ZrAgZn2 (P4/mmm) was studied in r²SCAN, where its elastic constant (C11) equals 130 GPa, its elastic constant (C12) equals 96.2 GPa, its elastic constant (C13) equals 101 GPa, its elastic constant (C33) equals 117 GPa, its elastic constant (C44) equals 71.4 GPa and its elastic constant (C66) equals 62.6 GPa.
Within r²SCAN, TlBaLaSi3O9 (Cc) is found to have a volume of 16.2 Å³/atom.
La4ZnSe3 (I4/mmm) was studied in r2SCAN+rVV10, where its electrons per atom (filled shells, Se 4p) equals 4.4 and its band centre from the Fermi level (filled shells, Se 4p) equals -4.06 eV.
Within PBEsol, the point defect Cu_Pt (12-fold site) in Pt5InGe (P4/mmm) (1 of 20 replaced) is found to have a density of states within about 0.4 eV of the Fermi level of 0.380 states/eV per atom.
Within r²SCAN, Ti2Rh (I4/mmm) (-3% uniaxial strain parallel to [001]) is found to have a lowest optical phonon at the zone centre (negative if imaginary) of 177.5 cm⁻¹.
the AlInAs2(001) [zincblende (100)]/SmSF(001) interface was studied in r2SCAN+rVV10 with HSE06 band edges (remark: 4f levels left out), where its valence offset (film less substrate) equals 2.02 eV and its conduction offset (film less substrate) equals 1.38 eV.
Nitrogen dissolved at low concentration in ZrTa5C6 (C2/m) was studied in r²SCAN, where its heat of solution of N on C's site equals -1.44 eV, its heat of solution of N on C's site at saturation equals 0.62 eV and its change of volume by one atom of N on C's site equals -0.7 Å³.
Within r2SCAN with HSE06 band edges, the point defect H_i in cubic magnesium dioxide (remark: further charges may be stable) is found to have a transition level above valence band (0/-1) of 2.43 eV and a transition level below conduction band (0/-1) of 3.93 eV.
Within r2SCAN+U, LiNiC3O6 (P-31m) is found to have a magnetic moment of 0.00 μB/atom.
Within r2SCAN+rVV10 with HSE06 band edges, the point defect V_S in C8H7KO2S (P2_1/c) is found to have a transition level above valence band (+2/+1) of 0.94 eV, a transition level below conduction band (+2/+1) of 3.37 eV, a transition level above valence band (+1/0) of 1.70 eV and a transition level below conduction band (+1/0) of 2.61 eV.
Electrons in GaAl3As4 (P-43m) was studied in PBEsol on HSE06 bands, where its highest phonon energy equals 48 meV.
half-Heusler ZrRhBi was studied in r²SCAN, where its strongest Raman line equals 192 cm-1, its strongest Raman line percent of area equals 99, its strongest Raman line efficiency equals 11000 ×10⁻⁹ per cm per sr, its total Raman efficiency equals 11000 ×10⁻⁹ per cm per sr and its mean electronic permittivity equals 17.29.